Li2PbRuCl8 (P-1), 99Ru Mössbauer spectrum by r2SCAN+rVV10 => chemical isomer shift of Ru relative to ruthenium metal -0.40 mm/s, e²qQ for Ru 1.19 mm/s, main component Vzz of the EFG tensor at Ru 15.4 ×10²¹ V/m², quadrupole asymmetry parameter for ruthenium 0.70
RuCaSb (P4/nmm), 99Ru Mössbauer effect by r²SCAN => chemical isomer shift of Ru relative to ruthenium metal -0.62 mm/s, e²qQ for Ru 0.06 mm/s, main component Vzz of the EFG tensor at Ru 0.75 ×10²¹ V/m², quadrupole asymmetry parameter for ruthenium 0.00
Rh9RuMn2 (P4/mmm), 99Ru Mössbauer effect by r²SCAN => chemical isomer shift of Ru relative to ruthenium metal -0.07 mm/s, e²qQ for Ru 0.02 mm/s
Sn2RuLa5 (Pbam), 99Ru Mössbauer effect by r²SCAN => chemical isomer shift of Ru relative to ruthenium metal 0.29 mm/s, e²qQ for Ru 1.26 mm/s, main component Vzz of the EFG tensor at Ru 16.3 ×10²¹ V/m², quadrupole asymmetry parameter for ruthenium 0.38
ScNbRu2 (P4/mmm), 99Ru Mössbauer spectrum by r²SCAN => chemical isomer shift of Ru relative to ruthenium metal -0.03 mm/s, e²qQ for Ru 0.02 mm/s, main component Vzz of the EFG tensor at Ru 0.25 ×10²¹ V/m², quadrupole asymmetry parameter for ruthenium 0.00
Ir5RuV2 (Pbam), 99Ru Mössbauer effect by r²SCAN => chemical isomer shift of Ru relative to ruthenium metal -0.05 mm/s, e²qQ for Ru -0.14 mm/s, main component Vzz of the EFG tensor at Ru -1.83 ×10²¹ V/m², quadrupole asymmetry parameter for ruthenium 0.22
RuO2F (Pnna), 99Ru Mössbauer effect by r²SCAN => chemical isomer shift of Ru relative to ruthenium metal -0.05 mm/s, e²qQ for Ru -0.81 mm/s, main component Vzz of the EFG tensor at Ru -10.5 ×10²¹ V/m², quadrupole asymmetry parameter for ruthenium 0.48
La3RuPt (P21/c), 99Ru Mössbauer spectrum by r²SCAN => chemical isomer shift of Ru relative to ruthenium metal 0.10 mm/s, e²qQ for Ru -0.76 mm/s, main component Vzz of the EFG tensor at Ru -9.76 ×10²¹ V/m², quadrupole asymmetry parameter for ruthenium 0.87
Li2RuTeO6 (Pnn2), 99Ru Mössbauer spectrum by r²SCAN => chemical isomer shift of Ru relative to ruthenium metal -0.24 mm/s, e²qQ for Ru 1.38 mm/s, main component Vzz of the EFG tensor at Ru 17.9 ×10²¹ V/m², quadrupole asymmetry parameter for ruthenium 0.33
RuNi3V2 (Cmmm), 99Ru Mössbauer effect by r²SCAN => chemical isomer shift of Ru relative to ruthenium metal 0.12 mm/s, e²qQ for Ru -0.38 mm/s, main component Vzz of the EFG tensor at Ru -4.96 ×10²¹ V/m², quadrupole asymmetry parameter for ruthenium 0.06
Ru4Mg17Y2 (I-42m), 99Ru Mössbauer effect by r²SCAN => chemical isomer shift of Ru relative to ruthenium metal -0.26 mm/s, e²qQ for Ru 0.90 mm/s, main component Vzz of the EFG tensor at Ru 11.7 ×10²¹ V/m², quadrupole asymmetry parameter for ruthenium 0.12
La2FeRu3 (R-3m), 99Ru Mössbauer spectrum by r²SCAN => chemical isomer shift of Ru relative to ruthenium metal 0.04 mm/s, e²qQ for Ru -0.66 mm/s, main component Vzz of the EFG tensor at Ru -8.48 ×10²¹ V/m², quadrupole asymmetry parameter for ruthenium 0.22